Mg3Ru2 intermetallic (P4132)
functional: r²SCAN
maximum phonon energy: 45 meV

lanthanum magnesium silicide (LaMgSi2) (I41/amd)
functional: r²SCAN
maximum phonon energy: 56 meV

CrB-type ScSi
functional: r²SCAN
maximum phonon energy: 49 meV

PrPdIn (P-62m)
functional: r²SCAN
maximum phonon energy: 21 meV

Ca3Ga5 intermetallic (Cmcm)
functional: r²SCAN
maximum phonon energy: 28 meV

ZrNiAl-type YPdAl
functional: r²SCAN
maximum phonon energy: 35 meV

ZrPtGa intermetallic (P-62c)
functional: PBEsol+SOC
maximum phonon energy: 30 meV

hexagonal InGaO3 (P63/mmc), electron carriers
functional: PBEsol on HSE06 bands
maximum phonon energy: 82 meV